{"compound": "BaMgSiO4", "space_group": "P63, no. 173", "method": "r2SCAN meta-GGA", "bulk modulus K [GPa]": 78}
{"compound": "HfS3(001)/SrV2O6(101)", "method": "r2SCAN+rVV10 with HSE06 band edges", "VBM of HfS3 relative to SrV2O6 [eV]": 0.86, "CBM of HfS3 relative to SrV2O6 [eV]": -1.41}
{"compound": "LuScNiGa", "space_group": "I4/mmm, no. 139", "method": "SevenNet-0 (machine-learned potential)", "bulk modulus K [GPa]": 78}
{"compound": "PaI3Br", "space_group": "C2/m, no. 12", "method": "HSE06 hybrid DFT", "theoretical direct gap E_g^dir [eV]": 2.75}